- CoNiAgCu (Pmm2, #25): PBEsol+DMFT Sommerfeld constant 98.72 mJ/(mol K²)
- Co2NiCu2 (C2/m, #12), +1% strain applied along the [010] axis: PBEsol+DMFT Sommerfeld constant 87.75 mJ/(mol K²)
- Sc2TiN2 (Immm): PBEsol+DMFT Sommerfeld constant 8.555 mJ/(mol K²)
- SrRhAs (P213, #198): PBEsol+DMFT Sommerfeld constant 1.731 mJ/(mol K²)
- Co2Pt2Cu (Imm2, #44), (110) facet, film thickness 6.4 Å: PBEsol+DMFT Sommerfeld constant 130.00 mJ/(mol K²)
- vanadium carbide (VC) (P-6m2, #187): PBEsol+DMFT Sommerfeld constant 6.972 mJ/(mol K²) [observed: VC (Fm-3m): Sommerfeld coefficient = 3.14 mJ/(mol K²) (nearly stoichiometric composition)]
- Hf3TiN (Pm-3m, #221): PBEsol+DMFT Sommerfeld constant 14.985 mJ/(mol K²)
- CoAlGe (P4/nmm, #129): PBEsol+DMFT Sommerfeld constant 5.232 mJ/(mol K²)
- YMn2Cd (R3m, #160): PBEsol+DMFT Sommerfeld constant 29.304 mJ/(mol K²)
- ZrTi2PdNi3P4 (Pm): PBEsol+DMFT Sommerfeld constant 7.62 mJ/(mol K²)
- TiIrCo4 (F-43m, #216): PBEsol+DMFT Sommerfeld constant 95.34 mJ/(mol K²)
- PdAgO2 (Pmmm, #47): PBEsol+DMFT Sommerfeld constant 4.544 mJ/(mol K²)
- Hf2FeSi (Cmcm, #63): PBEsol+DMFT Sommerfeld constant 7.592 mJ/(mol K²)
- VSi2C3 (Cmc21, #36): PBEsol+DMFT Sommerfeld constant 12.540 mJ/(mol K²)
- Ta3MoN2 (P-3m1, #164), ordered, space group P-3m1, 25% unlike pairs: PBEsol+DMFT Sommerfeld constant 7.896 mJ/(mol K²)
- Ti2VC2 (C2/m): PBEsol+DMFT Sommerfeld constant 9.370 mJ/(mol K²)
- Nb7Rh6 (R-3m, #166): PBEsol+DMFT Sommerfeld constant 30.54 mJ/(mol K²)
- Ni2Cu (C2/c, #15): PBEsol+DMFT Sommerfeld constant 43.56 mJ/(mol K²)
- α-Sr2VO4, +1.5% biaxial strain in (001), no Poisson relaxation: PBEsol+DMFT Sommerfeld constant 37.849 mJ/(mol K²)
- TaNiAs (P-62m, #189): PBEsol+DMFT Sommerfeld constant 3.753 mJ/(mol K²)
- Co2AsTe2, sheet, two layers, turned 180°, Te over Co: PBEsol+DMFT Sommerfeld constant 9.025 mJ/(mol K²)
- ordered Zr0.75Ti0.25As (P3m1, #156): PBEsol+DMFT Sommerfeld constant 1.874 mJ/(mol K²)
- LaMoO4 (I41/amd, #141): PBEsol+DMFT Sommerfeld constant 64.92 mJ/(mol K²)
- Ru2Ir9Co (P4/mmm, #123), (001) biaxial strain, ε = -1.2%: PBEsol+DMFT Sommerfeld constant 26.92 mJ/(mol K²)